First-principles data

cubic perovskite SrSiO3 was studied in AM05, where its unit cell volume equals 49.01 Å³ and its number of atoms in the cell equals 5.
Within MACE-MPA-0+D3(BJ) (machine-learned potential), tetragonal NbScPb2O6 [P4/mmm] is found to have a unit cell volume (10 atoms) of 137.0 Å³.
Within PBE+D3(BJ), hexagonal GaBNP [P-6m2] is found to have a unit cell volume of 59.33 Å³, a number of formula units Z of 1 and a volume per atom of 14.83 Å³.
monoclinic Ti3HfO8 [C2/m] was studied in CHGNet 0.3.0+D3(BJ) (machine-learned potential), where its unit cell volume equals 263.7 Å³ and its number of formula units Z equals 2.